Simulation summary

TcSc (Pm3̄m) by DFT-r2SCAN -> volume of the conventional unit cell (Z = 1) 34.28 Å³
ordered Hf₀.₅Zr₀.₅S₂ (P1̄) by r²SCAN+D3(BJ) -> volume of the conventional unit cell (24 atoms) 538.4 Å³, volume per atom 22.43 Å³
In₂TlCsCl₄ (P2/m) by DFT-r2SCAN -> volume of the conventional unit cell (8 atoms) 281.6 Å³, volume per atom 35.20 Å³
Cs₂SiF₆ (Fm3̄m) by DFT (LDA) -> volume of the conventional unit cell 640.3 Å³, number of formula units Z 4
Zr₂GeSiO₈ (Pm) by DFT-PBEsol -> volume of the conventional unit cell 127.9 Å³, number of atoms in the cell 12
MgAg2GeS4 (P-42m) by PET-OMat-S (machine-learned potential) -> volume of the conventional unit cell (8 atoms) 183.1 Å³, volume per atom 22.89 Å³
Cu₂Sn₃Al (Fmm2) by MACE-MPA-0 (machine-learned potential) -> volume of the conventional unit cell 477.5 Å³, number of formula units Z 4
AlMn₃O₆ (Ia3̄) by r²SCAN+U -> volume of the conventional unit cell 801.6 Å³, number of atoms in the cell 80, volume per atom 10.02 Å³
C6H8N2O2 (P21/c) by rVV10 -> volume of the conventional unit cell 305.2 Å³, number of atoms in the cell 36, volume per atom 8.478 Å³
In(SeO4)F (C2/m) by DFT-r2SCAN -> volume of the conventional unit cell (28 atoms) 420.0 Å³
Sc2O2S (Immm) by OFR2 -> volume of the conventional unit cell (Z = 2) 155.0 Å³
B₆As₅N (P31m) by GFN1-xTB (tight binding) -> volume of the conventional unit cell (12 atoms) 140.1 Å³
wurtzite BeO (P6₃mc) by DFT-PBEsol -> volume of the conventional unit cell (Z = 2) 27.56 Å³
In₃Co₂ (P3̄m1) by DFT (LDA) -> volume of the conventional unit cell 83.62 Å³, number of atoms in the cell 5, volume per atom 16.72 Å³
GaB₂Al₃N₆ (P31m) by DFT-PBEsol -> volume of the conventional unit cell 107.1 Å³, number of formula units Z 1, volume per atom 8.927 Å³
vacancy-ordered double perovskite Cs₂TeI₆ by MS-PBEl -> volume of the conventional unit cell 1908 Å³, number of formula units Z 4, volume per atom 53.00 Å³
Sn₂GeSi₃C₂ (Pm) by DFT-r2SCAN -> volume of the conventional unit cell 147.8 Å³, number of formula units Z 1
S (C2/m) by rev-vdW-DF2 -> volume of the conventional unit cell 84.85 Å³, number of atoms in the cell 4
LiReCl6 (C2/m) by BEEF-vdW -> volume of the conventional unit cell (16 atoms) 423.4 Å³
AlB2-type MgB₂ by r²SCAN, at 300 K with vibrations -> volume of the conventional unit cell 29.10 Å³, number of formula units Z 1
Cd₂RuSc₂ (I4/mmm) by rev-vdW-DF2 -> volume of the conventional unit cell (10 atoms) 196.4 Å³, volume per atom 19.64 Å³
GaInSc₂N₄ (P2/m) by DFT-PBE -> volume of the conventional unit cell 91.63 Å³, number of formula units Z 1
Hg7InS6Cl5 (P-1) by DFT-HSE06 -> volume of the conventional unit cell 1039 Å³, number of formula units Z 2
Ti3Ir2Au3 (P-62m) by DFT-r2SCAN -> volume of the conventional unit cell (8 atoms) 130.4 Å³
Zr₂₃UCO₂₃N₁₆ (Pm) by r²SCANh -> volume of the conventional unit cell 918.4 Å³, number of atoms in the cell 64
Nd₃WO₉B (P6₃) by DFT-r2SCAN -> volume of the conventional unit cell 363.4 Å³, number of formula units Z 2
A15 Ta3Au (Pm-3n) by DFT-PBEsol -> volume of the conventional unit cell 138.7 Å³, number of atoms in the cell 8
Ba2MgB6O12 (R-3) by SevenNet-0 (machine-learned potential) -> volume of the conventional unit cell (hexagonal axes, 63 atoms) 757.5 Å³
Cu₂BaGeS₄ (P3₁21) by MACE-MPA-0 (machine-learned potential) -> volume of the conventional unit cell (24 atoms) 534.4 Å³, volume per atom 22.27 Å³
Zn₂SSe (Ima2) by Stillinger-Weber (force field) -> volume of the conventional unit cell 686.9 Å³, number of formula units Z 8
Y₂Se₃ (P3̄m1) by DFT-HSE06 -> volume of the conventional unit cell (Z = 1) 134.0 Å³
CrCsO₂ (Fdd2) by r²SCAN+U -> volume of the conventional unit cell 583.7 Å³, number of atoms in the cell 32, volume per atom 18.24 Å³